crystal, space group, system, functional, remark, result
Ga2PdRhTi2, "P-6m2, hexagonal", -, PBEsol+DMFT, -, Sommerfeld coefficient γ 8.178 mJ/(mol K²)
AsBaGaRh2, "I4mm, tetragonal", under biaxial strain of +1% in the (100) plane, PBEsol+DMFT, -, Sommerfeld coefficient γ 3.455 mJ/(mol K²)
As3La2PtRh4, "P-4m2, tetragonal", -, r2SCAN, -, energy above the convex hull 103 meV per atom; crystal binding energy relative to isolated atoms 5.32 eV atom⁻¹; density of states at the Fermi level 0.43 per eV per atom; band value of the electronic specific heat coefficient 10.2 mJ/(mol K²); ρ_calc 9.90 g/cm^3; energy of formation including the spin-orbit interaction -0.923 eV atom⁻¹
Co2Ta2Zn, "P4/mbm, tetragonal", -, r2SCAN, -, energy above the convex hull 107 meV per atom; crystal binding energy relative to isolated atoms 5.46 eV atom⁻¹; density of states at the Fermi level 0.35 per eV per atom; band value of the electronic specific heat coefficient 4.15 mJ/(mol K²); ρ_calc 12.74 g/cm^3; energy of formation including the spin-orbit interaction -0.096 eV atom⁻¹
FeO3Rb3, "C2/m, monoclinic", -, r2SCAN+U, -, vibrational entropy at 50 K 36.4 J/(mol K); vibrational entropy at 100 K 93.1 J/(mol K); vibrational entropy at 200 K 177.1 J/(mol K); vibrational entropy at 298 K 235.9 J/(mol K); vibrational entropy at 600 K 349.3 J/(mol K); vibrational entropy at 1000 K 436.8 J/(mol K)
Al2MgRh, "Cmcm, orthorhombic", -, r2SCAN, -, energy above the convex hull 58 meV per atom; crystal binding energy relative to isolated atoms 4.19 eV atom⁻¹; density of states at the Fermi level 0.38 per eV per atom; band value of the electronic specific heat coefficient 3.52 mJ/(mol K²); ρ_calc 4.50 g/cm^3
C3NTi4, "R-3m, rhombohedral", -, r2SCAN, -, vibrational entropy at 50 K 1.6 J/(mol K); vibrational entropy at 100 K 12.8 J/(mol K); vibrational entropy at 200 K 56.0 J/(mol K); vibrational entropy at 298 K 103.2 J/(mol K); vibrational entropy at 600 K 216.8 J/(mol K); vibrational entropy at 1000 K 312.8 J/(mol K)
RhSn, "P6/mmm, hexagonal", -, r2SCAN, -, energy above the convex hull 18 meV per atom; crystal binding energy relative to isolated atoms 4.82 eV atom⁻¹; density of states at the Fermi level 0.27 per eV per atom; band value of the electronic specific heat coefficient 1.28 mJ/(mol K²); ρ_calc 9.49 g/cm^3; energy of formation including the spin-orbit interaction -0.463 eV atom⁻¹
CsCl-type AlRh, -, under uniaxial strain of -1% in the [110] direction, PBEsol+DMFT, -, Sommerfeld coefficient γ 1.206 mJ/(mol K²)
Ba2CrNbO6, "Fm-3m, cubic", -, "a learned potential, quasi-harmonic to first order, at constant pressure, on a structure that the potential relaxed and DFT didn't", -, heat capacity at constant pressure at 300 K by a learned potential 201 J/(mol K)
Pt4SrZn8, "I4/mmm, tetragonal", -, r2SCAN, -, energy above the convex hull 45 meV per atom; crystal binding energy relative to isolated atoms 3.32 eV atom⁻¹; density of states at the Fermi level 0.35 per eV per atom; band value of the electronic specific heat coefficient 10.8 mJ/(mol K²); ρ_calc 10.93 g/cm^3; energy of formation including the spin-orbit interaction -0.514 eV atom⁻¹
F5SVZn, "P-1, triclinic", -, r2SCAN, -, energy above the convex hull 110 meV per atom; crystal binding energy relative to isolated atoms 4.19 eV atom⁻¹; density of states at the Fermi level 0.15 per eV per atom; band value of the electronic specific heat coefficient 2.80 mJ/(mol K²); ρ_calc 2.57 g/cm^3
Ga5PdU, "P4/mmm, tetragonal", -, r2SCAN, -, energy above the convex hull 0.0 meV per atom; crystal binding energy relative to isolated atoms 3.85 eV atom⁻¹; density of states at the Fermi level 0.42 per eV per atom; band value of the electronic specific heat coefficient 7.00 mJ/(mol K²); ρ_calc 8.95 g/cm^3; energy of formation including the spin-orbit interaction -0.459 eV atom⁻¹
Cu12Sc, "I4/mmm, tetragonal", -, r2SCAN, -, energy above the convex hull 37 meV per atom; crystal binding energy relative to isolated atoms 3.94 eV atom⁻¹; density of states at the Fermi level 0.39 per eV per atom; band value of the electronic specific heat coefficient 12.0 mJ/(mol K²); ρ_calc 8.23 g/cm^3
Al2NY6, "Fm-3m, cubic", -, r2SCAN, -, energy above the convex hull 76 meV per atom; crystal binding energy relative to isolated atoms 4.70 eV atom⁻¹; density of states at the Fermi level 0.84 per eV per atom; band value of the electronic specific heat coefficient 17.82 mJ/(mol K²); ρ_calc 4.50 g/cm^3
AgPd2Sn, "P4/mmm, tetragonal", -, PBEsol+DMFT, -, Sommerfeld coefficient γ 3.900 mJ/(mol K²)
FeMnRuV, "F-43m, cubic", -, r2SCAN, -, energy above the convex hull 111 meV per atom; crystal binding energy relative to isolated atoms 4.82 eV atom⁻¹; density of states at the Fermi level 0.93 per eV per atom; band value of the electronic specific heat coefficient 8.76 mJ/(mol K²); ρ_calc 8.47 g/cm^3
GeLa2Ni2Si, "P4mm, tetragonal", -, r2SCAN, -, energy above the convex hull 63 meV per atom; crystal binding energy relative to isolated atoms 5.00 eV atom⁻¹; density of states at the Fermi level 0.71 per eV per atom; band value of the electronic specific heat coefficient 10.08 mJ/(mol K²); ρ_calc 6.67 g/cm^3
Co2GdGe2, "I4/mmm, tetragonal", -, PBEsol+DMFT, not the ground state, Sommerfeld coefficient γ 9.500 mJ/(mol K²)
BGaMn, "Cmmm, orthorhombic", -, PBEsol+DMFT, -, Sommerfeld coefficient γ 7.041 mJ/(mol K²)
YbNiSi2, Cmcm, -, r2SCAN, -, energy above the convex hull 0.0 meV per atom; crystal binding energy relative to isolated atoms 4.77 eV atom⁻¹; density of states at the Fermi level 0.59 per eV per atom; band value of the electronic specific heat coefficient 5.60 mJ/(mol K²); ρ_calc 7.48 g/cm^3; energy of formation including the spin-orbit interaction -0.780 eV atom⁻¹
Hf2IrMo, "P4/mmm, tetragonal", -, r2SCAN, -, energy above the convex hull 65 meV per atom; crystal binding energy relative to isolated atoms 6.96 eV atom⁻¹; density of states at the Fermi level 0.75 per eV per atom; band value of the electronic specific heat coefficient 7.04 mJ/(mol K²); ρ_calc 15.15 g/cm^3; energy of formation including the spin-orbit interaction -0.593 eV atom⁻¹
CoIr2Ni (100) surface, "I-4m2, tetragonal", 3.6 Å thick layer, PBEsol+DMFT, -, Sommerfeld coefficient γ 46.96 mJ/(mol K²)
VPdSi, Pnma, -, r2SCAN, -, energy above the convex hull 56 meV per atom; crystal binding energy relative to isolated atoms 5.06 eV atom⁻¹; density of states at the Fermi level 0.10 per eV per atom; band value of the electronic specific heat coefficient 0.66 mJ/(mol K²); ρ_calc 7.21 g/cm^3